{"compound": "TiNbRu₂", "space_group": "P4/mmm", "method": "DFT-PBE", "volume of the unit cell (4 atoms) [Å³]": 60.92}
{"compound": "InSi₁₈As₆", "space_group": "P1", "method": "DFT-r2SCAN", "volume of the unit cell (Z = 1) [Å³]": 531.0}
{"compound": "Hf₃S₅Te", "space_group": "P31m", "method": "HSE06+D3", "volume of the unit cell [Å³]": 221.8, "number of atoms in the cell": 9, "volume per atom [Å³]": 24.64}
{"compound": "PbGe₁₂Si₃", "space_group": "P3m1", "method": "DFT-PBEsol", "volume of the unit cell (16 atoms) [Å³]": 370.3}
{"compound": "Nb2ZrMoO8", "space_group": "Pmm2", "method": "PET-OMat-S (machine-learned potential)", "volume of the unit cell [Å³]": 130.1, "number of formula units Z": 1}
{"compound": "chalcopyrite CuAlS2", "space_group": "I-42d", "method": "PW91", "volume of the unit cell [Å³]": 305.1, "number of formula units Z": 4}
{"compound": "W₅Au₃", "space_group": "Im3̄m", "method": "PET-OMat-S (machine-learned potential)", "volume of the unit cell (16 atoms) [Å³]": 266.2}
{"compound": "Ca₂GeP₂", "space_group": "Cmc2₁", "method": "mBEEF", "volume of the unit cell (Z = 4) [Å³]": 458.4, "volume per atom [Å³]": 22.92}